formula & symmetry & case & functional & remark & conduction-band effective mass [m_0] \\
\hline
BeZnTe$_{2}$ & #122 & - & r²SCAN & - & 0.35 \\
C$_{8}$H$_{6}$N$_{2}$O$_{2}$Se$_{4}$ & #2 & - & HSE06+D3(BJ) & doubtful & 0.74 \\
Rb$_{2}$MgSnSe$_{4}$ & #82 & - & r²SCAN+D3(BJ)-ATM & - & 0.37 \\
AuInGeSe$_{2}$S$_{2}$ & #5 & +1.6% uniaxial strain along [100] & GGA-PBEsol & - & 0.10 \\